Computed values

- TaVC in P3m1, #156: DFT-r2SCAN G 126 GPa, tensile modulus 323 GPa
- SrGe(BO3)2(10-14) surface in R-3, #148: band alignment in G0W0 (on r²SCAN's bands) surface G₀W₀ ionization energy (IE) of the lowest-energy facet 9.06 eV, electron affinity χ of the lowest-energy surface from G_0W_0 1.24 eV
- SrAlF5 in P21/c, #14, Sm_{Sr}, atomic position 4e: 0.18, 0.22, 0.36: r²SCAN with HSE06 band edges (remark: 4f levels left out) (0/+1) charge transition level above the VBM 8.63 eV, (0/+1) charge transition level below the CBM 1.19 eV
- RuY on amorphous Al2O3: r²SCAN with HSE06 band edges (remark: a learned potential made the glass; doubtful) Schottky barrier Φ_p 5.071 eV
- Y2NiGa3 in P3m1, #156: DFT-r2SCAN unscreened Drude plasma energy 3.03 eV, lowest principal unscreened plasma frequency 2.72 eV, energy of the lowest-lying plasmon 13.90 eV, solar-weighted absorptance of an optically thick sample 44 %, T_vis of a 10 nm film 23 %, hyperbolic bandwidth 0.00 eV
- Ba2CuUO6 in I4/m, #87: DFT-r2SCAN valence-band hole effective mass within the ab plane 0.97 mₑ
- YPdSi3 in I4mm, #107: DFT-r2SCAN d_NN(Pd–Si) 2.35 Å, d_NN(Y–Si) 3.10 Å
- WRh5 in Amm2, #38: DFT-r2SCAN PDOS(E_F) of tungsten 5d orbitals per eV per atom of W 0.41, PDOS(E_F) of rhodium 4d orbitals per eV per atom of Rh 0.99
- A15 V3Ge in Pm-3n, #223, [001], [110] shear strain component = +2.4%: SevenNet-0 (machine-learned potential) total energy per atom referenced to zero strain 1.303 meV per atom, tangential stress 1.283 GPa
- La2TiRh3P4 in P-4m2: DFT-r2SCAN plasma frequency 2.85 eV, Fermi velocity v_F (rms) 5.48 ×10⁵ m/s, resistivity–mean free path product (ρλ) 37.8 ×10⁻¹⁶ Ω m², lowest Drude plasma frequency 0.56 eV, Drude plasma energy (maximum over directions) 3.47 eV, resistivity–mean free path product along the best axis 25.8 ×10⁻¹⁶ Ω m²
- Zr3RuRh2 in P4/mmm: DFT-r2SCAN (remark: metallic, and in good metals electrons carry most of the heat) bulk modulus divided by modulus of rigidity 4.37, longitudinal sound velocity 5.07 km s⁻¹, shear wave velocity 2.12 km s⁻¹, v_m 2.40 km s⁻¹, T_Debye 275 K, amorphous limit of the lattice thermal conductivity 0.77 W m-1 K-1
- La2Cu3Al5 in Ibam, #72: DFT-r2SCAN ρλ figure of merit along the worst transport axis 17.5 ×10⁻¹⁶ Ω m²
- Pb2Sb2O7 in Ima2, #46, T/K = 600: DFT-r2SCAN third-order force as a percentage of the second-order force for classical thermal displacements 20, percentage contribution of four-phonon processes to the scattering of heat-carrying phonons 25, percentage contribution of tunneling to thermal conductivity 58
- LaZn4 in Cmcm, #63, V_{Zn}[0] (site 3 of 3), 30-atom host supercell, Zn-rich regime: DFT-PBEsol ΔE_f 1.29 eV
- Mg2ZnN2(100) surface in I4/mmm, #139, film 7.8 angstroms in thickness: DFT (LDA) (remark: doubtful: it includes the strain energy of another functional's geometry) surface energy per unit area 1.85 J m⁻²
- Ru4O3F9 in P1, #1: r²SCAN shifted to the HSE06 gap calculated optical absorption onset relative to E_g 0.02 eV, E_onset (direct absorption, α = 10/μm) 1.57 eV, direct absorption coefficient at 589 nm 45 per μm, maximum theoretical PV efficiency for a 0.5-micrometer-thick absorber (direct absorption only) 32.9 %
- Cu2MgSiTeSe3 in Cm, #8, Li_{Mg}: DFT-HSE06 (-1/0) charge transition level above the VBM 0.08 eV, (-1/0) charge transition level below the CBM 1.70 eV
- ordered Ga0.5Al1.5O3 in R-3, #148, electron trapped by its own lattice distortion: DFT-r2SCAN trapping energy 0.16 eV, level depth from the CBM (E_CBM − E) 2.08 eV, lattice distortion energy 1.92 eV, hopping activation energy E_a 0.16 eV
- Rb3ScPu2S6 in C2/m: r²SCAN+rVV10 electron effective mass 37.00 mₑ
- Am5CmN6 in C2/m, #12: DFT-r2SCAN plasma frequency 2.16 eV, Fermi velocity v_F (rms) 1.84 ×10⁵ m/s, resistivity–mean free path product (ρλ) 20.9 ×10⁻¹⁶ Ω m², lowest Drude plasma frequency 2.02 eV, Drude plasma energy (maximum over directions) 2.30 eV, resistivity–mean free path product along the best axis 18.9 ×10⁻¹⁶ Ω m²
- C2H6ClN5O4 in P-1, #2: r²SCAN+rVV10 convex hull distance ΔE_hull 556 meV per atom, energy of cohesion 3.90 eV per atom, D_calc 1.96 g/cc
- K2LiGaF6 in Fm-3m, #225: r²SCAN shifted to the HSE06 gap E_onset (direct absorption, α = 10/μm) 9.65 eV, direct absorption coefficient at 589 nm 0.00 per μm, maximum theoretical PV efficiency for a 0.5-micrometer-thick absorber (direct absorption only) 0.0 %
- Gd2.167Y0.833GaO6 in Cmc21, #36, random substitutional alloy: DFT-r2SCAN heat of formation -3.38 eV per atom
- stannite-type Cu2ZnGeS4, temperature: 300: Boltzmann equation in PET-MAD, on a structure that the potential relaxed and DFT didn't average κ_L at 300 K (MLIP, BTE) 7.50 W m-1 K-1, MLIP-BTE lattice thermal conductivity κ_L in the best-conducting direction at 300 K 7.60 W m-1 K-1, MLIP-BTE phonon thermal conductivity at 300 K, minimised over all directions 7.30 W m-1 K-1, lattice thermal conductivity anisotropy ratio κ_max/κ_min at 300 K (BTE, machine-learned potential) 1.04, Tr(κ_L)/3 of the isotope-pure crystal at 300 K from the phonon Boltzmann equation with an ML interatomic potential 7.58 W m-1 K-1, phonon ⟨Γ/ω⟩ at 300 K (MLIP, BTE) 2.76 %
- Sc3NiIr2 in P-3m1, #164: DFT-r2SCAN DOS at E_F with SOC 0.48 per eV per atom, E_coh with spin-orbit coupling 5.80 eV per atom
- Sr6Ag2Al in Fmmm, #69: DFT-r2SCAN d_NN(Sr–Ag) 3.32 Å, d_NN(Sr–Al) 3.41 Å
- BaRh2Sn3 in Cmcm, #63: DFT-r2SCAN ρλ figure of merit along the worst transport axis 31.3 ×10⁻¹⁶ Ω m²
- Fr2Li2P2Se6 in C2/m, #12: r²SCAN+rVV10 calculated lowest direct bandgap 1.87 eV, calculated band gap with SOC 1.85 eV, calculated smallest same-k valence-to-conduction gap with SOC 1.87 eV
- Li6OsN4 in P42/nmc, #137: DFT-HSE06 calculated electronic band gap 1.24 eV
- Rb2Ag2ZrSeS3 in P1, #1: r²SCAN+rVV10 d_NN(Zr–S) 2.42 Å, d_NN(Ag–S) 2.56 Å, d_NN(Zr–Se) 2.56 Å, d_NN(Rb–S) 3.47 Å
- Ba2Sr3Zn7 in P-62m, #189: DFT-r2SCAN average Ba Bader charge 1.12 e, average Sr Bader charge 1.29 e, average Zn Bader charge -0.88 e
- Tl2U3Te6 in C2/m, #12: DFT-HSE06 calculated electronic band gap 0.00 eV